DFT results

| Formula | Space group | Theory | Remark | Highest Γ-point phonon frequency [1/cm] |
|---|---|---|---|---|
| BaPdZn2Si | I4mm | vdW-DF3-opt2 | without LO-TO splitting | 275 |